* Ca4SbAsI2 (P2/m): r2SCAN+rVV10 shifted to the HSE06 gap refractive index n (λ → ∞) 2.46, electronic part of the relative permittivity (εel) 6.07, index of refraction n for 589 nm light 2.80, zero-frequency electronic birefringence Δn(0) 0.041, birefringence at 589 nm 0.147, direct optical absorption onset E_onset at 1 μm⁻¹ 2.19 eV
* SnCa2S (R-3m): r2SCAN+rVV10 DOS at the Fermi level 0.17 per eV per atom
* IrRhSi (F-43m): HSE06 hybrid DFT calculated energy gap 0.00 eV
* Bi2S2Se (R-3m): HSE06+D3(BJ) calculated minimum vertical band gap 1.198 eV, hole effective mass mh* harmonically averaged over directions 0.383 m0, arithmetic mean of the Voigt and Reuss shear moduli 26.55 GPa, Hill-averaged Young's modulus 66.08 GPa, elastic tensor component C11 100.8 GPa, elastic tensor component C12 29.94 GPa